Simulation summary

Crystal  Space group  Theory  Plasma energy ħω_p along a [eV]  Plasma energy along the c axis [eV]
MgTa<sub>3</sub>Ru<sub>4</sub>  I4/mmm  PBEsol + SOC  3.8  2.4